Simulation summary

| Formula | Symmetry | Functional | Remark | Result |
|---|---|---|---|---|
| B2NSb | P-6m2 | DFT (LDA) | - | unit cell volume 59.43 Å³; number of atoms in the cell 4; volume per atom 14.86 Å³ |
| Co3Ni5 | P2/m | HISS | doubtful: the cell isn't fully relaxed | cell volume 98.18 Å³; number of atoms in the cell 8; volume per atom 12.27 Å³ |
| Ba2Ge3 | Imm2 | DFT-r2SCAN | - | cell volume 320.8 Å³; number of atoms in the cell 10; volume per atom 32.08 Å³ |
| TaNbC2 | C2/m | DFT-PBEsol | - | cell volume 263.3 Å³; number of formula units Z 6 |
| hexagonal iron monogermanide | - | DFT-HSE06 | - | conventional cell volume 94.44 Å³; number of atoms in the cell 6; volume per atom 15.74 Å³ |
| Zr3In2N2 | R-3m | DFT-r2SCAN | - | unit cell volume (hexagonal axes) 349.4 Å³; number of formula units Z 3 |
| GdCoGe3 | Fmm2 | MACE-MPA-0 (machine-learned potential) | - | unit cell volume (Z = 4) 360.0 Å³; volume per atom 18.00 Å³ |
| KCuSi2 | P4/mmm | PET-OMAD-S (machine-learned potential) | - | unit-cell volume 153.0 Å³; number of formula units Z 1; volume per atom 38.26 Å³ |
| Pu2C3-type diyttrium tricarbide | - | DFT-r2SCAN | - | volume of the unit cell 559.1 Å³; number of formula units Z 8 |
| CdSc3N | Pm-3m | MACE-MPA-0 (machine-learned potential) | - | unit cell volume 89.43 Å³; number of formula units Z 1 |
| Ta6NbCo6 | R-3m | DFT-PBEsol | - | cell volume V (hexagonal axes, 39 atoms) 540.0 Å³ |
| B5N2P2Sb | R3m | PET-OMat-S (machine-learned potential) | - | unit cell volume (hexagonal axes, Z = 3) 317.6 Å³ |
| Pb6SeTe5 | C2/m | PET-OMAD-S (machine-learned potential) | - | volume of the unit cell (Z = 2) 782.4 Å³ |
| Ni8Zn36Ga5 | P-43m | DFT-r2SCAN | - | cell volume V (49 atoms) 664.4 Å³; volume per atom 13.56 Å³ |
| Ti7Bi4 | C2/m | DFT-r2SCAN | - | unit cell volume (Z = 4) 941.6 Å³ |
| PdPt2TeS4Se | P1 | rVV10 | - | cell volume (Z = 1) 184.2 Å³; volume per atom 20.47 Å³ |